Computed values

Calculations on KSc5S6 (P-3m1) with r2SCAN yield a cell volume V (12 atoms) of 231.8 Å³. Calculations on LaFeSb2 (P4/nmm) with r2SCAN (remark: not the ground state; doubtful) yield a cell volume V (8 atoms) of 194.6 Å³. With PBE, we obtain for tetragonal CuO2Zn (P4/mmm) a cell volume V (Z = 1) of 41.67 Å³ and a volume per atom of 10.42 Å³. Calculations on tetragonal Mn2PbRh (I-4m2) with PBEsol yield a cell volume V (Z = 2) of 123.3 Å³. Calculations on cubic LaRe4Sb12 (Im-3) with r2SCAN yield a cell volume V (Z = 2) of 855.1 Å³. With r2SCAN, we obtain for orthorhombic In5Pd6 (Immm) a cell volume V of 402.2 Å³ and a number of atoms in the cell of 22. With PBEsol, we obtain for Sc5Pd2Ga5 (Immm) a cell volume V (Z = 2) of 429.8 Å³ and a volume per atom of 17.91 Å³. Calculations on tetragonal PtRh4Ta5 (P4/mmm) with PET-OMat-S (machine-learned potential) yield a cell volume V (10 atoms) of 160.3 Å³. With r2SCAN+rVV10, we obtain for tetragonal C4O4Pb (I4/mcm) a cell volume V (Z = 4) of 447.8 Å³ and a volume per atom of 12.44 Å³. With AM05, we obtain for tetragonal Au2SnY (I4/mmm) a cell volume V (Z = 2) of 166.2 Å³. Calculations on perovskite CaMnO3 (Pnma) with MACE-MPA-0 (machine-learned potential) (remark: not the ground state) yield a cell volume V of 218.7 Å³, a number of formula units Z of 4 and a volume per atom of 10.93 Å³. Calculations on rhombohedral AmCm4O10 (R-3m) with r2SCAN yield a cell volume V (hexagonal axes, 45 atoms) of 595.4 Å³.